Computed values

Calculations on tin dioxide (#180) with PET-OMat-S (machine-learned potential) yield a unit cell volume of 208.3 Å³, a number of atoms in the cell of 9 and a volume per atom of 23.15 Å³. With HISS, we obtain for Ca2N2Se (C2/c) (remark: doubtful: it relaxed to a cell whose proportions differ from the given one's by over 8%) a unit cell volume of 388.7 Å³ and a number of atoms in the cell of 20.